First-principles data

formula, space group, case, method, result
HgW2Se4, P-3m1, "temperature: 600, bands: hse06, carriers: electrons, doping: 19", "AMSET without the carriers' screening of phonons (r2SCAN's bands fitted to HSE06's, with spin-orbit coupling)", electron POP scattering rate at 600 K (undoped crystal) 5.9 per ps; Seebeck coefficient calculated with AMSET at 600 K and an electron concentration of 10¹⁹ cm⁻³ -424 μV/K
SnMgCu2Te4, I-42m, "temperature: 600, carriers: electrons, doping: 19", r2SCAN, electron POP scattering rate at 600 K (undoped crystal) 27.3 per ps; deformation potential Ξ of the conduction band 3.4 eV; electronic relative permittivity ε_el provided to AMSET 11.9